Calculated properties

DFT (r2SCAN) predicts that Ni9Be3Si4 (space group Pm-3m) has a mean surface energy of the equilibrium shape of 1.85 J/m², a flatness of the equilibrium shape of 1, an elongation of the equilibrium shape of 1, a sphericity of the equilibrium shape of 0.92 and a formation energy of a 5 nm particle of -0.331 eV per atom.